DFT-r2SCAN run on Mg-Pd-In compound MgPd₂In₄ (R-3m) finished: interband contribution to ε2 at 0.5 eV = 94, interband contribution to ε2 at 0.75 eV = 54, interband contribution to ε2 at 1 eV = 34, interband contribution to ε2 at 1.25 eV = 27, interband contribution to ε2 at 1.5 eV = 18, interband contribution to ε2 at 2 eV = 8.4
DFT-r2SCAN run on Sr-Cd-Zn-Sn compound Sr₂CdZn₄Sn₃ (P-4m2) finished: ⟨V_Bader⟩(Sr) = 20.4 Å³, ⟨V_Bader⟩(Cd) = 25.0 Å³, ⟨V_Bader⟩(Zn) = 19.7 Å³, ⟨V_Bader⟩(Sn) = 30.8 Å³
DFT-r2SCAN run on F8 La1 Sb1 (P2₁/m) finished: centroid of the La-projected phonon DOS = 137 cm-1, centroid of the Sb-projected phonon DOS = 247 cm-1, centroid of the F-projected phonon DOS = 302 cm-1
r2SCAN with HSE06 band edges run on Ca2PtSnO6 (P21/c), La on Ca's site, in the growth that favours it most (remark: further charges may be stable) finished: E_f(q = +1, EF = E_VBM) = -0.99 eV, E_f(q = 0, EF = E_VBM) = 1.27 eV
DFT (LDA) run on ordered Zr₀.₅Hf₀.₅Ga₃ (P4/mmm) (remark: doubtful) finished: density of states within about 0.2 eV of the Fermi energy = 0.456 states/eV per atom
r2SCAN+U run on α-quartz-type iron(III) phosphate (P3₁21), at 300 K finished: phonon frequency at 50% of cumulative κ_lat (grain size 100 nm) = 55 cm-1
r2SCAN+rVV10 run on CaLa6OsI12 (R-3) finished: log-log slope of magnetic moment versus volume = 0.12, incompressibility K = 17.6 GPa
r2SCAN+rVV10 run on Pm-3m RuAl(100) on I-4 Ni3P(110) finished: interfacial work of separation = 4.65 J m-2, shortest distance across the interface = 2.27 Å, work function of RuAl minus that of Ni₃P = -0.48 eV
DFT-r2SCAN run on C2 Mg1 Sb1 Sc4 (P-6m2) finished: ⟨V_Bader⟩(Sc) = 11.9 Å³, ⟨V_Bader⟩(Mg) = 33.8 Å³, ⟨V_Bader⟩(C) = 18.6 Å³, ⟨V_Bader⟩(Sb) = 31.5 Å³
DFT-r2SCAN run on ThH2Se (Pmmn) finished: ΔE_hull = 0.0 meV atom⁻¹, cohesive energy Ec = 4.48 eV/atom, theoretical density = 8.73 g cm⁻³, heat of formation with spin-orbit effects included = -1.196 eV/atom
HISS+SOC run on In2AlPSb2 (I-4m2) finished: calculated VBM–CBM gap = 1.01 eV
r2SCAN+rVV10 run on I4₁md NbP(103) on top of Pnma Sb₂S₃(101) (remark: this method failed a lab check: work of separation) finished: interfacial work of separation = 0.721 J m-2
DFT-HSE06 run on La12Ni6O25 (C222) finished: max. abs. magnetic moment per Ni atom (within atomic spheres) = 1.55 μ_B
DFT-r2SCAN run on Cs2PbZn2S4 (C2/m), Te substituting for S (3-fold site), 1 in 12 finished: cell length a = 16.18 Å, b-axis lattice constant = 4.131 Å, unit-cell parameter c = 8.236 Å, average of the 3 shortest interatomic distances from the doping site = 2.744 Å, atomic volume change ΔΩ/Ω0 = 3.034 %
r2SCAN+rVV10 shifted to the HSE06 gap run on C₁₀H₂₀O₂ (P2₁) finished: 589 nm refractive index along an indicatrix axis inclined at 31° to a = 1.57, b-axis refractive index at 589 nm = 1.58, RI at 589 nm (56° from the c axis) = 1.58
DFT-r2SCAN run on W-Fe-Pd compound WFe₃Pd₁₂ (P4/mmm) finished: maximum local spin magnetic moment μ_spin within a sphere = 3.65 μ_B